Calculated properties

At the r2SCAN+rVV10 level, Na3Sc2SbTe6 (C2/m) shows a Sc 3d electron count per atom (filled states) of 1.6, an occupied Sc 3d band center relative to the valence band maximum of -1.99 eV, a Sb 5s electron count per atom (filled states) of 1.9, an occupied Sb 5s band center relative to the valence band maximum of -8.42 eV, a Sb 5p electron count per atom (filled states) of 2.6 and a Te 5s electron count per atom (filled states) of 1.8.
At the r2SCAN+rVV10 level, BaAs3 (C2/m) shows a Ba 5p electron count per atom (filled states) of 6.0, an EF-referenced center of mass of the occupied Ba 5p partial DOS of -13.91 eV, an As 4s electron count per atom (filled states) of 1.7, an EF-referenced center of mass of the occupied As 4s partial DOS of -11.26 eV, an As 4p electron count per atom (filled states) of 3.7 and an EF-referenced center of mass of the occupied As 4p partial DOS of -3.49 eV.